We ran LDA on SnSb2Te4 in R-3m, rhombohedral and found that its volume of the conventional unit cell (hexagonal axes) is 656.2 Å³ and its number of atoms in the cell is 21.

When BiSbAlS4Br in Cm, monoclinic is calculated with r2SCAN+D3(BJ), the volume of the unit cell (16 atoms) is 375.0 Å³.

When CdSO4 in P6_222, hexagonal is calculated with r²SCAN, the unit-cell volume (Z = 3) is 253.3 Å³.

We ran r²SCAN on Pb4BiSbBr2 in Cmmm, orthorhombic and found that its unit-cell volume is 541.2 Å³ and its number of formula units Z is 2.

We ran r²SCAN on Ca5As3H in P6_3/mcm, hexagonal and found that its volume of the unit cell (18 atoms) is 410.6 Å³ and its volume per atom is 22.81 Å³.

When Tl2B3N3S in P321, trigonal is calculated with r2SCAN+rVV10, the cell volume is 163.3 Å³ and the number of atoms in the cell is 9.

When PdSe in P4_2/mmc, tetragonal is calculated with LDA, the unit cell volume (4 atoms) is 83.44 Å³.

We ran PET-OMat-S+D3(BJ) (machine-learned potential) on CdPbAs2 in I-42d, tetragonal and found that its volume of the unit cell is 478.4 Å³ and its number of formula units Z is 4.

When Ga8N7As in F-43m, cubic is calculated with SevenNet-l3i5 (machine-learned potential), the unit-cell volume is 827.3 Å³ and the number of atoms in the cell is 64.

We ran r²SCAN on Li3BaCu2Si2 in R-3m, rhombohedral and found that its cell volume V (hexagonal axes) is 455.0 Å³ and its number of formula units Z is 3.

We ran r2SCAN0 on Ba2MgS2BrCl in I4mm and found that its cell volume V is 397.5 Å³ and its number of atoms in the cell is 14.

We ran r²SCAN on WAl6Ge in P312, trigonal and found that its cell volume V is 375.1 Å³ and its number of formula units Z is 3.

We ran r²SCAN on Li6MgBr6Cl2 in Imm2 and found that its conventional cell volume (30 atoms) is 634.2 Å³.

When Sc4GeO8 in C2/m, monoclinic is calculated with rigid-ion Morse (force field), the volume of the conventional unit cell (Z = 2) is 337.1 Å³.

We ran CHGNet 0.3.0 (machine-learned potential) on Cd3F2Br2Cl2 in Fmmm, orthorhombic and found that its unit cell volume (36 atoms) is 1086 Å³.

We ran r²SCAN on Sr2MgO2F2 in I4/mmm, tetragonal and found that its cell volume is 207.5 Å³ and its number of formula units Z is 2.

We ran r²SCAN on Ba2GeS4 in Pnma and found that its unit-cell volume is 771.1 Å³, its number of atoms in the cell is 28 and its volume per atom is 27.54 Å³.

We ran r²SCAN on ScCu3Se3 in R-3, rhombohedral and found that its cell volume V (hexagonal axes, 42 atoms) is 777.7 Å³.

When Li3VF7 in R3m, rhombohedral is calculated with PBE+U, the conventional cell volume (hexagonal axes) is 441.9 Å³ and the number of atoms in the cell is 33.

When TaRhNiMn in I-4m2, tetragonal is calculated with PBEsol (remark: not the ground state), the volume of the unit cell is 105.9 Å³ and the number of formula units Z is 2.

When YBiTe6 in Amm2, orthorhombic is calculated with r2SCAN+rVV10, the unit cell volume (16 atoms) is 490.7 Å³.

We ran r2SCANh on Ti7GeNb8Sb8O48 in P1, triclinic and found that its volume of the conventional unit cell is 873.4 Å³, its number of atoms in the cell is 72 and its volume per atom is 12.13 Å³.

We ran PET-OMat-S (machine-learned potential) on GaB3N3P in R3m, rhombohedral and found that its unit cell volume (hexagonal axes, 24 atoms) is 210.5 Å³.

We ran PBEsol on Al2PAs in P-4m2, tetragonal and found that its conventional cell volume is 86.62 Å³, its number of formula units Z is 1 and its volume per atom is 21.65 Å³.

We ran optPBE-vdW on WNbRuNi in Pmmm, orthorhombic and found that its unit-cell volume is 58.88 Å³, its number of atoms in the cell is 4 and its volume per atom is 14.72 Å³.

We ran PBEsol on ordered AlP0.8As0.2 in I-4, tetragonal and found that its cell volume (20 atoms) is 418.1 Å³.

We ran r2SCAN+rVV10 on Rb3LiMg4Te4Br4 in P-43m, cubic and found that its volume of the conventional unit cell is 565.0 Å³ and its number of atoms in the cell is 16.

When La3SbO3 in C2/m, monoclinic is calculated with PBEsol, the volume of the unit cell (Z = 4) is 601.9 Å³.

We ran B3LYP on hexagonal La2O2S and found that its unit cell volume is 102.0 Å³ and its number of formula units Z is 1.

When Ba2BiSbO6 in R-3 is calculated with r²SCAN, the unit cell volume (hexagonal axes, Z = 3) is 471.6 Å³.

When PtPdSi in F-43m, cubic is calculated with LAK, the unit-cell volume (Z = 4) is 191.5 Å³.

When LaScIn2N4 in C2/m is calculated with r²SCAN, the unit-cell volume is 222.9 Å³, the number of formula units Z is 2 and the volume per atom is 13.93 Å³.